Simulation summary

rhombohedral Pt₆Ga₈Si [R3̄] / PET-MAD-S 1.6 (machine-learned potential) / cell volume (hexagonal axes, Z = 3) 731.4 Å³ / volume per atom 16.25 Å³
orthorhombic KAuO₂ [Cmcm] / DFT-PBE / volume of the conventional unit cell 329.9 Å³ / number of atoms in the cell 16
orthorhombic KCr₂O₄ [Pmmn] / r2SCAN+rVV10 / cell volume V 364.8 Å³ / number of formula units Z 4 / volume per atom 13.03 Å³
orthorhombic MnVW₄Se₁₂ [Amm2] / r2SCAN+rVV10 / conventional cell volume 730.4 Å³ / number of formula units Z 2
rhombohedral SrNiPdZn [R3m] / DFT (r2SCAN) / volume of the conventional unit cell (hexagonal axes) 248.2 Å³ / number of atoms in the cell 12 / volume per atom 20.68 Å³
hexagonal In₃GaN₄ [P6₃mc] / GFN1-xTB (tight binding) / conventional cell volume 257.1 Å³ / number of atoms in the cell 16
monoclinic Nb₂S₉ [C2/c] / rev-vdW-DF2 / cell volume V (Z = 4) 971.6 Å³
tetragonal V₄NiZn [P4/mmm] / DFT (r2SCAN) / unit cell volume (Z = 1) 76.57 Å³